| compound | space group | case | method | single-atom neon binding energy in the host [eV] | volume change on inserting one Ne atom [Å^3] | change in the cell's net magnetic moment due to a single neon interstitial [μB] |
|---|---|---|---|---|---|---|
| Zr4C3N | R-3m | interstitial Ne | DFT (r2SCAN) | -6.54 | 14.5 | 0.00 |